* ZrO<sub>2</sub>-SiO<sub>2</sub> glass (36 mol% SiO<sub>2</sub>, balance ZrO<sub>2</sub>): r²SCAN+rVV10 (remark: a learned potential made the glass) Cahill-Pohl minimum thermal conductivity at 300 K 1.1 W/(m K), Cahill-Pohl minimum thermal conductivity at high temperature 1.2 W/(m K), longitudinal speed of sound 5.79 km/s, transverse speed of sound 3.15 km/s